First-principles data

Calculations on hexagonal zirconium monoxide with BLYP yield a unit cell volume of 81.55 Å³, a number of formula units Z of 3 and a volume per atom of 13.59 Å³.
Calculations on NbAlN₂ (niobium aluminum nitride) (space group I4₁/amd, tetragonal) with r²SCAN+rVV10 yield a unit cell volume of 154.6 Å³ and a number of atoms in the cell of 16.
Calculations on L21 TmAg₂In with DFT (PBE) yield a unit cell volume (16 atoms) of 335.4 Å³.
With PBE+D3(BJ), we obtain for BiSbSe3 (space group C2/m) a unit cell volume of 534.1 Å³ and a number of atoms in the cell of 20.
Calculations on RuGe₂ (ruthenium germanide) (space group Cmce, orthorhombic) with DFT-LDA yield a unit cell volume of 381.7 Å³ and a number of formula units Z of 8.
With r2SCAN meta-GGA, we obtain for KAg₂BN₂ (space group I4/mmm, tetragonal) a unit cell volume (Z = 2) of 181.4 Å³.
With HSE06 hybrid DFT, we obtain for In₅Al₂As₄P₃ (space group R3m, rhombohedral) a unit cell volume (hexagonal axes, 42 atoms) of 1077 Å³.
Calculations on CoFeSe₄ (cobalt iron selenide) (space group P2₁/c, monoclinic) with r2SCAN meta-GGA yield a unit cell volume of 198.5 Å³ and a number of formula units Z of 2.
Calculations on HfTaAl₃C₄ (hafnium tantalum aluminum carbide) (space group P-6m2, hexagonal) with DFT (PBE) yield a unit cell volume (18 atoms) of 207.9 Å³.
Calculations on La₂YLuO₄Te₂ (space group Amm2, orthorhombic) with DFT (PBEsol) yield a unit cell volume of 396.8 Å³ and a number of atoms in the cell of 20.
With r2SCAN meta-GGA, we obtain for Ca₂Sc₄O₇ (calcium scandium oxide) (space group P-1, triclinic) a unit cell volume of 160.7 Å³, a number of atoms in the cell of 13 and a volume per atom of 12.36 Å³.
Calculations on ZnThSnBr₈ (zinc thorium tin bromide) (space group I-4, tetragonal) with r2SCAN meta-GGA yield a unit cell volume (22 atoms) of 693.0 Å³.
Calculations on Ti₄V₂CN (space group P-3m1, trigonal) with DFT (PBEsol) yield a unit cell volume (Z = 1) of 101.4 Å³.
With r2SCAN meta-GGA, we obtain for Sr3LaWN5 (space group P21/m) a unit cell volume of 1426 Å³, a number of atoms in the cell of 80 and a volume per atom of 17.83 Å³.
With HSE06 hybrid DFT, we obtain for Hg₃Zn₃S₂Se₄ (space group Cm, monoclinic) a unit cell volume of 601.8 Å³ and a number of formula units Z of 2.
With r²SCAN+D3(BJ), we obtain for Ta2Re2S7Te (space group P3m1) a unit cell volume of 232.8 Å³, a number of formula units Z of 1 and a volume per atom of 19.40 Å³.
With r2SCAN meta-GGA, we obtain for LaTh₂SiN₅ (space group I4/mcm, tetragonal) a unit cell volume of 514.4 Å³, a number of atoms in the cell of 36 and a volume per atom of 14.29 Å³.
With HSE06 hybrid DFT, we obtain for the Pd-Au-Al compound Pd₂AuAl₃ (space group P4/mmm, tetragonal) a unit cell volume of 88.92 Å³ and a number of atoms in the cell of 6.
With r2SCAN meta-GGA, we obtain for the K-Pt-Tl compound KPtTl (space group Pnma, orthorhombic) a unit cell volume (Z = 4) of 313.4 Å³.
With CHGNet 0.3.0 (machine-learned potential), we obtain for Y₃ScO₆ (yttrium scandium oxide) (space group R3, rhombohedral) a unit cell volume (hexagonal axes) of 423.8 Å³ and a number of atoms in the cell of 30.
Calculations on the Mn-Al compound Mn₃Al (space group Fm-3m, cubic) with HSE06 hybrid DFT (remark: not the ground state; doubtful) yield a unit cell volume (Z = 4) of 263.2 Å³.
With r²SCAN+U, we obtain for CoPtGa2O6 (space group P-1) a unit cell volume of 220.6 Å³ and a number of atoms in the cell of 20.
With r2SCAN meta-GGA, we obtain for ZnAl3 (space group I4/mmm) a unit cell volume (8 atoms) of 125.6 Å³ and a volume per atom of 15.70 Å³.
Calculations on Y₄Zr₄Bi₃Sb (yttrium zirconium bismuth antimonide) (space group Amm2, orthorhombic) with PET-OMat-S (machine-learned potential) yield a unit cell volume of 632.6 Å³ and a number of formula units Z of 2.
Calculations on Cd₃In₂O₆ (cadmium indium oxide) (space group C2/m, monoclinic) with r2SCAN meta-GGA yield a unit cell volume (Z = 2) of 300.3 Å³.
Calculations on Ni₃Si₂ (nickel silicide) (space group Cmcm, orthorhombic) with r2SCAN meta-GGA yield a unit cell volume of 889.6 Å³ and a number of formula units Z of 16.
With r²SCAN0, we obtain for scheelite SrWO4 (space group I41/a) a unit cell volume (Z = 4) of 347.5 Å³ and a volume per atom of 14.48 Å³.
With HISS, we obtain for Cs₂NiF₅ (cesium nickel fluoride) (space group P4/mmm, tetragonal) a unit cell volume (8 atoms) of 168.3 Å³.
Calculations on GaIn₂AsSb₂ (space group Imm2, orthorhombic) with PET-OMAD-S+D3(BJ) (machine-learned potential) yield a unit cell volume (Z = 2) of 350.7 Å³ and a volume per atom of 29.22 Å³.
With r2SCAN meta-GGA, we obtain for the Ca-Hf-Ir compound CaHfIr (space group P4/nmm, tetragonal) a unit cell volume (6 atoms) of 146.5 Å³ and a volume per atom of 24.42 Å³.
With HSE06+D3, we obtain for GaAl₄Sb₅ (gallium aluminum antimonide) (space group Imm2, orthorhombic) a unit cell volume of 561.6 Å³, a number of atoms in the cell of 20 and a volume per atom of 28.08 Å³.
Calculations on BaNiIO₆ (space group P312, trigonal) with r2SCAN meta-GGA yield a unit cell volume of 131.6 Å³ and a number of atoms in the cell of 9.